Calculated properties

compound	space group	method	remark	result	experimental value
cuprite-type silver oxide	-	HSE06	-	electronic dielectric constant 5.44; refractive index 2.33; Δn 0.000; optical reflectivity at photon energies below Eg 0.160; optical polarizability 7.67 Å³ per formula unit	refractive index 2.7
rhombohedral SrZn(CO3)2	R-3	HSE06	-	electronic dielectric constant 2.75; refractive index 1.66; Δn 0.182; optical reflectivity at photon energies below Eg 0.061; optical polarizability 10.2 Å³ per formula unit	-
monoclinic Ge2MoO6	C2/c	HSE06	-	electronic dielectric constant 3.70; refractive index 1.92; Δn 0.097; optical reflectivity at photon energies below Eg 0.100; optical polarizability 13.5 Å³ per formula unit	-
tetragonal LaAgTa2O7	I-4m2	HSE06	-	electronic dielectric constant 3.99; refractive index 2.00; Δn 0.027; optical reflectivity at photon energies below Eg 0.111; optical polarizability 19.3 Å³ per formula unit	-
monoclinic CuCo(PO4)2	P2_1/m	r2SCAN+U and HSE06	-	electronic dielectric constant 4.53; ionic permittivity 4.55; refractive index 2.13; Δn 0.671; optical reflectivity at photon energies below Eg 0.130; optical polarizability 18.4 Å³ per formula unit	-
talc-1A (Mg3Si4O10(OH)2)	-	HSE06	-	electronic dielectric constant 2.46; refractive index 1.57; Δn 0.043; optical reflectivity at photon energies below Eg 0.049; optical polarizability 17.3 Å³ per formula unit	refractive index 1.58 (talc, at 589 nm, single value for birefringent mineral), size of the birefringence 0.05 (talc, at 589 nm, gamma minus alpha)
monoclinic Y2SnS4	C2/m	HSE06	-	electronic dielectric constant 6.78; refractive index 2.60; Δn 0.248; optical reflectivity at photon energies below Eg 0.198; optical polarizability 28.7 Å³ per formula unit	-
cubic Sr2InTaO6	Fm-3m	r2SCAN	has imaginary modes	electronic dielectric constant 4.05; refractive index 2.01; Δn 0.000; optical reflectivity at photon energies below Eg 0.113; optical polarizability 16.4 Å³ per formula unit; highest polar longitudinal optical phonon frequency 781 cm⁻¹	-
orthorhombic Gd2WO6	P2_12_12_1	HSE06	-	electronic dielectric constant 4.17; refractive index 2.04; Δn 0.029; optical reflectivity at photon energies below Eg 0.117; optical polarizability 14.8 Å³ per formula unit	-
rhombohedral TlGdTe2	R-3m	r2SCAN+rVV10 and PBEsol	-	electronic dielectric constant 11.2; ionic permittivity 10.8; refractive index 3.34; Δn 0.028; optical reflectivity at photon energies below Eg 0.291; optical polarizability 25.5 Å³ per formula unit	-
monoclinic TlMnF4·H2O	C2/c	HSE06	-	electronic dielectric constant 2.68; refractive index 1.64; Δn 0.048; optical reflectivity at photon energies below Eg 0.058; optical polarizability 9.74 Å³ per formula unit	-
orthorhombic CaSn2O4	Imma	HSE06	-	electronic dielectric constant 4.46; refractive index 2.11; Δn 0.084; optical reflectivity at photon energies below Eg 0.128; optical polarizability 13.8 Å³ per formula unit	-
monoclinic cesium sulfamate	P2_1/c	r2SCAN	-	electronic dielectric constant 2.36; ionic permittivity 3.10; refractive index 1.54; Δn 0.017; optical reflectivity at photon energies below Eg 0.045; optical polarizability 8.82 Å³ per formula unit	-
monoclinic Ga3AlN4	Pm	r2SCAN	-	electronic dielectric constant 5.07; ionic permittivity 4.33; refractive index 2.25; Δn 0.032; optical reflectivity at photon energies below Eg 0.148; optical polarizability 12.2 Å³ per formula unit	-
monoclinic HfSn2F8	C2/m	r2SCAN and r2SCAN+rVV10	-	electronic dielectric constant 2.77; ionic permittivity 10.0; refractive index 1.66; Δn 0.058; optical reflectivity at photon energies below Eg 0.062; optical polarizability 16.2 Å³ per formula unit	-
trigonal Ba3SrNb2O9	P-3m1	r2SCAN	has imaginary modes	electronic dielectric constant 4.23; refractive index 2.06; Δn 0.082; optical reflectivity at photon energies below Eg 0.119; optical polarizability 29.1 Å³ per formula unit; highest polar longitudinal optical phonon frequency 827 cm⁻¹	-
monoclinic SrV4O10	Cm	r2SCAN+U and HSE06	-	electronic dielectric constant 6.68; ionic permittivity 14.5; refractive index 2.59; Δn 1.490; optical reflectivity at photon energies below Eg 0.196; optical polarizability 30.1 Å³ per formula unit	-
orthorhombic Ba3GeS5	Pnma	r2SCAN and r2SCAN+rVV10	-	electronic dielectric constant 4.97; ionic permittivity 8.42; refractive index 2.23; Δn 0.039; optical reflectivity at photon energies below Eg 0.145; optical polarizability 33.5 Å³ per formula unit	-
monoclinic CaHfSiO5	C2/c	HSE06	-	electronic dielectric constant 3.20; refractive index 1.79; Δn 0.058; optical reflectivity at photon energies below Eg 0.080; optical polarizability 10.2 Å³ per formula unit	-
Bi2MgTiO6	P1	r2SCAN	-	electronic dielectric constant 4.96; ionic permittivity 31.2; refractive index 2.23; Δn 0.162; optical reflectivity at photon energies below Eg 0.145; optical polarizability 18.6 Å³ per formula unit	-
rhombohedral Ag7HgZrNb7O24	R3	r2SCANh	-	electronic dielectric constant 5.52; lowest Γ-point optical vibrational wavenumber 54 cm⁻¹; highest optical phonon frequency for q → 0 including the nonanalytic term 898 cm⁻¹	-
monoclinic TeSeO4	Cc	HSE06	-	electronic dielectric constant 4.11; refractive index 2.03; Δn 0.400; optical reflectivity at photon energies below Eg 0.115; optical polarizability 11.5 Å³ per formula unit	-
orthorhombic CuGaSeS	I2_12_12_1	r2SCAN	-	electronic dielectric constant 8.35; ionic permittivity 2.42; refractive index 2.89; Δn 0.009; optical reflectivity at photon energies below Eg 0.236; optical polarizability 13.7 Å³ per formula unit	-
CaMgO2	Pmmn	r2SCAN	-	electronic dielectric constant 3.37; ionic permittivity 23.6; refractive index 1.84; Δn 0.021; optical reflectivity at photon energies below Eg 0.087; optical polarizability 4.88 Å³ per formula unit	-